Computed values

- W3MoS8 (space group P-6m2), W vacancy, site 1a at 0 0 0: r2SCAN+rVV10 with HSE06 band edges unpaired electrons (charge 0) 0.00, unpaired electrons (charge -1) 1, unpaired electrons (charge -2) 0.00
- In2SnO5 (space group #63), tin vacancy: r2SCAN with HSE06 band edges unpaired electrons (charge +3) 1, unpaired electrons (charge +1) 1, unpaired electrons (charge 0) 2, unpaired electrons (charge -1) 1